compound, symmetry, functional, result
Ni₂Co₂Ru₃, "Cm, monoclinic", PBEsol, cell volume (Z = 2) 163.2 Å³
Y₃Ca, "P6₃/mmc, hexagonal", r2SCAN, unit cell volume (8 atoms) 279.5 Å³
SnHfSe₂Te₂, "P3m1, trigonal", r²SCAN+D3(BJ), volume of the unit cell 344.2 Å³; number of formula units Z 2; volume per atom 28.69 Å³
rock-salt CaSe, -, BEEF-vdW, conventional cell volume 216.8 Å³; number of formula units Z 4